DFT-HSE06 gives S on F's site in Na3ScF6 (P21/c) (site 4e at 0.25 0.71 0.42) (remark: further charges may be stable) a charge-state transition level (+3/+1) referenced to the VBM of 3.01 eV, a charge-state transition level (+3/+1) under the CBM of 6.32 eV, a charge-state transition level (+1/0) referenced to the VBM of 4.11 eV, a charge-state transition level (+1/0) under the CBM of 5.22 eV, a charge-state transition level (0/-1) referenced to the VBM of 5.02 eV and a charge-state transition level (0/-1) under the CBM of 4.31 eV.
DFT-HSE06 gives Al vacancy in defect chalcopyrite CdAl2Te4 (I-4) (site 2b at 0 0 0.5) (remark: further charges may be stable) a charge-state transition level (+3/+2) referenced to the VBM of 0.31 eV, a charge-state transition level (+3/+2) under the CBM of 2.26 eV, a charge-state transition level (+2/0) referenced to the VBM of 0.61 eV, a charge-state transition level (+2/0) under the CBM of 1.96 eV, a charge-state transition level (0/-1) referenced to the VBM of 0.83 eV and a charge-state transition level (0/-1) under the CBM of 1.75 eV.
r2SCAN with HSE06 band edges gives Mg on Cu's site in Cu4CdZnSn2S8 (P-42m) a charge-state transition level (+1/0) referenced to the VBM of 1.12 eV and a charge-state transition level (+1/0) under the CBM of 0.01 eV.
DD-RSH-CAM predicts that interstitial H in Sr2VN3 (C2/c) has a charge-state transition level (+1/0) referenced to the VBM of 1.95 eV and a charge-state transition level (0/-1) referenced to the VBM of 2.87 eV.
r2SCAN+rVV10 with HSE06 band edges gives a nitrogen-for-oxygen substitution in smirnite (Bi₂O₅Te) (Wyckoff 8d, x = 0.43, y = 0.14, z = 0.21) a charge-state transition level (+1/-1) referenced to the VBM of 1.09 eV and a charge-state transition level (+1/-1) under the CBM of 2.05 eV.
DFT-HSE06 predicts that Cl on O's site in Nb2O2(SO4)3 (Pna21) (site 4a at 0.12 0.65 0.23) (remark: further charges may be stable) has a charge-state transition level (+1/0) referenced to the VBM of 3.23 eV and a charge-state transition level (+1/0) under the CBM of 1.52 eV.
r2SCAN+rVV10 with HSE06 band edges gives a nitrogen-for-sulfur substitution in monoclinic InBiS₃ (P2₁/m) (on the 2e position, fractional coordinates 0.75, 0.25, 0.48) a charge-state transition level (+3/-1) referenced to the VBM of 0.53 eV and a charge-state transition level (+3/-1) under the CBM of 1.44 eV.
DFT-HSE06 predicts that H vacancy in hydrogenated amorphous silicon, with 10% H (mean over sites) (remark: this method failed its lab check in oxides; a learned potential made the glass) has a charge-state transition level (+1/0) referenced to the VBM of 0.53 eV, a charge-state transition level (+1/0) under the CBM of 0.94 eV, a charge-state transition level (0/-1) referenced to the VBM of 0.73 eV and a charge-state transition level (0/-1) under the CBM of 0.74 eV.
r2SCAN with HSE06 band edges gives a gallium-for-tin substitution in tetragonal Sn₂PtFeTa₂ (I-42d) a charge-state transition level (0/-1) referenced to the VBM of 0.02 eV and a charge-state transition level (0/-1) under the CBM of 1.38 eV.
DFT-HSE06 gives the hydrogen interstitial in tetragonal Sn₂BeMgP₄ (I-4) a charge-state transition level (+1/-1) referenced to the VBM of 1.29 eV and a charge-state transition level (+1/-1) under the CBM of 0.59 eV.
r2SCAN with HSE06 band edges gives a silver antisite on the zinc site in tetragonal VZnAgO₄ (I-4) (remark: further charges may be stable) a charge-state transition level (0/-1) referenced to the VBM of 1.54 eV and a charge-state transition level (0/-1) under the CBM of 2.22 eV.
r2SCAN with HSE06 band edges predicts that a tellurium-for-arsenic substitution in monoclinic BiIr₂Ti₂As (Pm) (at (0.62, 0.5, 0.39) on the 1b Wyckoff position) (remark: further charges may be stable) has a charge-state transition level (+1/0) referenced to the VBM of 1.18 eV and a charge-state transition level (+1/0) under the CBM of 0.07 eV.
r2SCAN with HSE06 band edges predicts that a silver self-interstitial in orthorhombic Ag₃AsS₄ (Pmn2₁) (remark: further charges may be stable) has a charge-state transition level (+1/-1) referenced to the VBM of 1.21 eV and a charge-state transition level (+1/-1) under the CBM of 0.35 eV.
r2SCAN with HSE06 band edges gives a vacant bismuth site in tetragonal BiAlNi₂Ti₂ (I-42d) a charge-state transition level (+1/0) referenced to the VBM of 0.46 eV and a charge-state transition level (+1/0) under the CBM of 0.20 eV.
r2SCAN with HSE06 band edges predicts that a silicon-for-boron substitution in tetragonal AlCu₂BSe₄ (I-4) has a charge-state transition level (+1/-1) referenced to the VBM of 1.74 eV and a charge-state transition level (+1/-1) under the CBM of 0.90 eV.
DFT-HSE06 predicts that O vacancy in theta-Al2O3 (C2/m) (site 4i at 0.16 0 0.61) (remark: further charges may be stable) has a charge-state transition level (+2/0) referenced to the VBM of 3.47 eV and a charge-state transition level (+2/0) under the CBM of 3.11 eV.
r2SCAN with HSE06 band edges gives interstitial S in Sr3B2S6 (C2/c) (remark: further charges may be stable) a charge-state transition level (0/-2) referenced to the VBM of 1.79 eV and a charge-state transition level (0/-2) under the CBM of 1.51 eV.
DFT-HSE06 predicts that the hydrogen interstitial in γ-Sr₂GeSe₄ has a charge-state transition level (+1/-1) referenced to the VBM of 2.00 eV and a charge-state transition level (+1/-1) under the CBM of 0.70 eV.
DFT-HSE06 gives a mercury self-interstitial in orthorhombic ZnHgSe₂ (Pna2₁) (remark: further charges may be stable) a charge-state transition level (+2/+1) referenced to the VBM of 0.92 eV and a charge-state transition level (+2/+1) under the CBM of 0.15 eV.
r2SCAN with HSE06 band edges predicts that a fluorine-for-oxygen substitution in monoclinic MgSrP₃O₂N₅ (P2₁/c) (on the 4e position, fractional coordinates 0.28, 0.55, 0.45) has a charge-state transition level (+1/-1) referenced to the VBM of 2.90 eV and a charge-state transition level (+1/-1) under the CBM of 2.71 eV.
r2SCAN with HSE06 band edges predicts that a selenium-for-arsenic substitution in cubic RuVAs (F-43m) (remark: further charges may be stable) has a charge-state transition level (+1/0) referenced to the VBM of 1.16 eV and a charge-state transition level (+1/0) under the CBM of 0.01 eV.
r2SCAN+rVV10 with HSE06 band edges predicts that the hydrogen interstitial in tetragonal Mg₂TeSe (I-42d) has a charge-state transition level (+1/-1) referenced to the VBM of 1.51 eV and a charge-state transition level (+1/-1) under the CBM of 1.76 eV.
DFT-HSE06 predicts that a nitrogen antisite on the bromine site in tetragonal ThNBr (P4/nmm) (remark: further charges may be stable) has a charge-state transition level (+4/+3) referenced to the VBM of 0.57 eV, a charge-state transition level (+4/+3) under the CBM of 3.06 eV, a charge-state transition level (+3/+2) referenced to the VBM of 0.62 eV, a charge-state transition level (+3/+2) under the CBM of 3.01 eV, a charge-state transition level (+2/+1) referenced to the VBM of 1.02 eV and a charge-state transition level (+2/+1) under the CBM of 2.60 eV.
DFT-HSE06 predicts that a neodymium-for-mercury substitution in orthorhombic Hg₂MgSe₃ (Imm2) (remark: 4f levels left out) has a charge-state transition level (+1/0) referenced to the VBM of 0.97 eV and a charge-state transition level (+1/0) under the CBM of 0.00 eV.
DFT-HSE06 predicts that a manganese-for-antimony substitution in double perovskite YBa₂SbO₆ has a charge-state transition level (-1/-2) referenced to the VBM of 3.29 eV, a charge-state transition level (-1/-2) under the CBM of 2.44 eV, a charge-state transition level (-2/-3) referenced to the VBM of 4.17 eV, a charge-state transition level (-2/-3) under the CBM of 1.55 eV, a charge-state transition level (-3/-4) referenced to the VBM of 5.64 eV and a charge-state transition level (-3/-4) under the CBM of 0.09 eV.
r2SCAN with HSE06 band edges gives a carbon-for-antimony substitution in tetragonal MgSrSbF (P4/nmm) a charge-state transition level (0/-1) referenced to the VBM of 0.96 eV and a charge-state transition level (0/-1) under the CBM of 0.72 eV.
DFT-HSE06 predicts that Ho on Te's site in α-TeO2 (P41212) (remark: 4f levels left out) has a charge-state transition level (+3/+2) referenced to the VBM of 0.37 eV and a charge-state transition level (+3/+2) under the CBM of 3.79 eV.
DD-RSH-CAM predicts that Li vacancy in LiMg4Os2H13 (P63/mmc) has a charge-state transition level (+1/-1) referenced to the VBM of 2.76 eV and a charge-state transition level (+1/-1) under the CBM of 3.04 eV.
DFT-r2SCAN gives a carbon-for-nitrogen substitution paired with a germanium-for-silicon substitution in β-Si₃N₄ (P6₃/m) a charge-state transition level (+1/0) referenced to the VBM of 0.37 eV and a charge-state transition level (0/-1) referenced to the VBM of 1.51 eV.
DFT-HSE06 gives N on O's site in Sr2ScTaO6 (P21/c) (site 4e at 0.32 0.23 0.03) a charge-state transition level (+3/+2) referenced to the VBM of 0.93 eV, a charge-state transition level (+3/+2) under the CBM of 4.17 eV, a charge-state transition level (+2/0) referenced to the VBM of 1.78 eV, a charge-state transition level (+2/0) under the CBM of 3.31 eV, a charge-state transition level (0/-1) referenced to the VBM of 1.94 eV and a charge-state transition level (0/-1) under the CBM of 3.16 eV.
r2SCAN with HSE06 band edges gives F on O's site in SrGa2O4 (P21) (site 2a at 0.09 0.48 0.73) (remark: further charges may be stable) a charge-state transition level (+1/-1) referenced to the VBM of 4.29 eV and a charge-state transition level (+1/-1) under the CBM of 0.52 eV.
DFT-HSE06 predicts that an oxygen-for-carbon substitution paired with a vacant carbon site in 3C-SiC (F-43m) has a charge-state transition level (+1/0) referenced to the VBM of 1.80 eV and a charge-state transition level (+1/0) under the CBM of 0.43 eV.